ordered In0.5Ga0.25Al0.25N (I-42m, No. 121) / SevenNet-0 (machine-learned potential) / volume of the conventional unit cell 216.0 Å³ / number of atoms in the cell 16
In5BP3Sb3 (P3m1, No. 156) / r²SCAN / volume of the conventional unit cell 330.2 Å³ / number of formula units Z 1 / volume per atom 27.52 Å³
CaCrCoP2 (I-4m2, No. 119) / r²SCAN / volume of the conventional unit cell (10 atoms) 159.0 Å³
Pt2AgAu5 (I4/mmm, No. 139) / PET-OMAD-S (machine-learned potential) / volume of the conventional unit cell 260.9 Å³ / number of atoms in the cell 16
ordered Cd0.25Zn0.75S (R3m, No. 160) / PET-MAD-S 1.6 (machine-learned potential) / volume of the conventional unit cell (hexagonal axes) 502.2 Å³ / number of atoms in the cell 24
ordered BaAl1.5Ga0.5Te4 (P-42m, No. 111) / GGA-PBEsol / volume of the conventional unit cell (14 atoms) 474.0 Å³
4H-carborundum (P63mc, No. 186) / r²SCAN / volume of the conventional unit cell 82.64 Å³ / number of formula units Z 4
rock-salt SnSe (Fm-3m) / optB88-vdW / volume of the conventional unit cell (8 atoms) 231.8 Å³
B27-titanium monoboride / GGA-PBEsol / volume of the conventional unit cell (8 atoms) 83.22 Å³
Hf3Ta4TiSi4 (Amm2) / GGA-PBEsol / volume of the conventional unit cell (24 atoms) 395.9 Å³
SrCaCuGe3 (Fmmm, No. 69) / r2SCAN+rVV10 / volume of the conventional unit cell 1075 Å³ / number of atoms in the cell 48
hübnerite (manganese tungsten oxide) / HSEsol / volume of the conventional unit cell (Z = 2) 135.1 Å³
Sc2Pt2Ga3Ge (Cm, No. 8) / r²SCAN / volume of the conventional unit cell 269.3 Å³ / number of formula units Z 2
Na2CaTe2O8 (P2) / r²SCAN / volume of the conventional unit cell 204.0 Å³ / number of atoms in the cell 13 / volume per atom 15.69 Å³
Cs2AsPS6 (Imm2, No. 44) / MS2 / volume of the conventional unit cell (Z = 2) 654.8 Å³
yttrium(III) fluoride (YF3) (Fm-3m, No. 225) / GGA-PBEsol / volume of the conventional unit cell (Z = 4) 165.9 Å³